{"compound": "tetragonal Au₅Cu", "space_group": "P4/mmm", "method": "DFT-PBEsol", "volume of the unit cell [Å³]": 96.48, "number of atoms in the cell": 6}
{"compound": "luzonite AlGa3As4", "space_group": "P-43m", "method": "DFT-PBEsol", "unit cell volume [Å³]": 182.0, "number of atoms in the cell": 8, "volume per atom [Å³]": 22.75}
{"compound": "orthorhombic InGa₂N₃", "space_group": "Imm2", "method": "PET-OMat-S (machine-learned potential)", "unit cell volume [Å³]": 156.9, "number of formula units Z": 2}
{"compound": "hexagonal NbC", "space_group": "P6₃/mmc", "method": "DFT (r2SCAN)", "unit cell volume (Z = 2) [Å³]": 52.63}
{"compound": "rhombohedral SnPbSeTe", "space_group": "R3m", "method": "rVV10", "unit cell volume (hexagonal axes) [Å³]": 385.0, "number of atoms in the cell": 12, "volume per atom [Å³]": 32.08}
{"compound": "monoclinic CdZnSn₂Sb₄", "space_group": "C2", "method": "DFT-PBE", "unit cell volume [Å³]": 550.5, "number of formula units Z": 2}
{"compound": "tetragonal Sr₃RuFe₂O₉", "space_group": "P4/mmm", "method": "SevenNet-0 (machine-learned potential)", "unit cell volume [Å³]": 185.2, "number of formula units Z": 1}
{"compound": "tetragonal Ir₂ZnGa₂", "space_group": "P4/mbm", "method": "DFT (r2SCAN)", "cell volume V [Å³]": 148.7, "number of formula units Z": 2}
{"compound": "tetragonal WCuAl₂", "space_group": "I4/mmm", "method": "OFR2", "cell volume (Z = 2) [Å³]": 112.4}
{"compound": "triclinic BiCl₃", "space_group": "P1̄", "method": "r2SCAN+D4", "unit cell volume [Å³]": 458.4, "number of atoms in the cell": 16, "volume per atom [Å³]": 28.65}
{"compound": "Sr4Ni2O3(AsO4)2", "space_group": "R-3m", "method": "DFT (r2SCAN)", "unit cell volume (hexagonal axes) [Å³]": 753.0, "number of atoms in the cell": 57}
{"compound": "monoclinic Y₃BiS₄Se₂", "space_group": "Pm", "method": "PET-OMAD-S+D3(BJ) (machine-learned potential)", "volume of the conventional unit cell [Å³]": 245.5, "number of formula units Z": 1, "volume per atom [Å³]": 24.55}
{"compound": "CoPS", "space_group": "P213", "method": "PET-OMAD-S (machine-learned potential)", "volume of the conventional unit cell [Å³]": 152.4, "number of atoms in the cell": 12}
{"compound": "cubic Ta₆Ga₂CN", "space_group": "Fm3̄m", "method": "DFT (r2SCAN)", "unit-cell volume [Å³]": 609.6, "number of atoms in the cell": 40, "volume per atom [Å³]": 15.24}
{"compound": "tetragonal In₂ZrBr₆", "space_group": "P4/mnc", "method": "vdW-DF-cx", "volume of the conventional unit cell [Å³]": 557.5, "number of atoms in the cell": 18, "volume per atom [Å³]": 30.97}
{"compound": "monoclinic Ta₂PtS₇", "space_group": "C2/m", "method": "r2SCAN+D4", "unit cell volume [Å³]": 799.6, "number of atoms in the cell": 40}
{"compound": "tetragonal Cs₂Ca₂BrCl₅", "space_group": "I4/mmm", "method": "PET-OMat-S+D3(BJ) (machine-learned potential)", "cell volume [Å³]": 646.2, "number of formula units Z": 2}
{"compound": "cubic AlSb", "space_group": "F4̄3m", "method": "DFT-PBEsol", "unit cell volume [Å³]": 232.7, "number of formula units Z": 4}
{"compound": "VRu2Zn", "space_group": "P4/mmm", "method": "DFT (r2SCAN)", "unit cell volume [Å³]": 53.45, "number of atoms in the cell": 4}
{"compound": "TmCr2B", "space_group": "P6222", "method": "DFT-PBE", "conventional cell volume [Å³]": 172.3, "number of formula units Z": 3, "volume per atom [Å³]": 14.36}
{"compound": "rhombohedral Zn₂Fe₃NiO₈", "space_group": "R3̄m", "method": "PBE+U", "unit cell volume (hexagonal axes, 42 atoms) [Å³]": 459.9}
{"compound": "α-MoO₃", "method": "optB88-vdW", "cell volume V (Z = 4) [Å³]": 204.9}
{"compound": "orthorhombic Mg₅ZnGeO₈", "space_group": "Immm", "method": "MACE-MPA-0 (machine-learned potential)", "unit cell volume [Å³]": 309.1, "number of formula units Z": 2, "volume per atom [Å³]": 10.30}
{"compound": "orthorhombic MoWO₅", "space_group": "Amm2", "method": "PET-OMat-S (machine-learned potential)", "unit cell volume [Å³]": 197.2, "number of atoms in the cell": 14, "volume per atom [Å³]": 14.08}